DFT (r2SCAN) gives Nb2Fe3Zn [P63/mmc] a slope of ln(magnetic moment) vs. ln(volume) of 1.56 and a bulk modulus B of 166 GPa. DFT (r2SCAN) gives Sn3GaBa4 [Pmm2] a slope of ln(magnetic moment) vs. ln(volume) of -0.70 and a bulk modulus B of 29.1 GPa. r2SCAN+U predicts that NiBa3Sb2O9 [P63/mmc] has a slope of ln(magnetic moment) vs. ln(volume) of -0.01 and a bulk modulus B of 116 GPa. DFT (r2SCAN) predicts that CuPt9Mn2 [P4/mmm] has a slope of ln(magnetic moment) vs. ln(volume) of 0.49 and a bulk modulus B of 232 GPa. DFT (r2SCAN) predicts that InLu2 [P63/mmc] has a slope of ln(magnetic moment) vs. ln(volume) of -4.08 and a bulk modulus B of 63.3 GPa. DFT (r2SCAN) predicts that MnMgCu2S4 [I-42m] has a slope of ln(magnetic moment) vs. ln(volume) of 1.02 and a bulk modulus B of 70.9 GPa. DFT (r2SCAN) gives La2CuGe2 [C2/m] a slope of ln(magnetic moment) vs. ln(volume) of 1.05 and a bulk modulus B of 69.4 GPa. r2SCAN+rVV10 predicts that EuCsS2 [R-3m] has a slope of ln(magnetic moment) vs. ln(volume) of 0.13 and a bulk modulus B of 39.6 GPa. DFT (r2SCAN) gives SnFeMn6N2 [P4/mmm] a slope of ln(magnetic moment) vs. ln(volume) of 0.62 and a bulk modulus B of 126 GPa. r2SCAN+U predicts that CrP4O12 [P-1] has a slope of ln(magnetic moment) vs. ln(volume) of 0.20 and a bulk modulus B of 27.9 GPa. r2SCAN+U predicts that Co8O16As3 [C2/m] has a slope of ln(magnetic moment) vs. ln(volume) of 0.13 and a bulk modulus B of 135 GPa. DFT (r2SCAN) predicts that HfNi12Al3 [P4/mmm] has a slope of ln(magnetic moment) vs. ln(volume) of 1.05 and a bulk modulus B of 201 GPa.